DFT results

According to r2SCAN+SOC, ZrMoSi$_{2}$ in P2$_{1}$/m has an average DOS within approximately ±0.2 eV of the Fermi level of 0.406 states/eV per atom.
At the hybrid DFT (HSE06) level, Na$_{2}$Li$_{2}$BaP$_{2}$ in R$\bar{3}$m shows a calculated electronic band gap of 1.56 eV.
According to DFT (r2SCAN), Sc$_{2}$IrZn in P4/mmm has a ħω_p of 4.49 eV, an rms Fermi velocity ⟨v_F²⟩^(1/2) of 5.01 ×10⁵ m/s, a product of electrical resistivity ρ and carrier mean free path λ of 12.8 ×10⁻¹⁶ Ω m², a plasma frequency along the direction where it is lowest of 4.10 eV, a largest intraband plasma frequency of 4.68 eV and a resistivity–mean free path product along the best axis of 11.7 ×10⁻¹⁶ Ω m².
At the r2SCAN and r2SCAN+U level, Na$_{2}$NiO$_{2}$ in Cmc2$_{1}$ (remark: signs depend on the cell's orientation) shows an ionic contribution to the Pockels coefficient r$_{51}$ of -0.81 pm/V, an ionic contribution to the Pockels coefficient r$_{33}$ of -0.12 pm/V, an ionic contribution to the Pockels coefficient r$_{13}$ of -0.09 pm/V, an ionic contribution to the Pockels coefficient r$_{42}$ of -0.21 pm/V and an ionic contribution to the Pockels coefficient r$_{23}$ of -0.10 pm/V.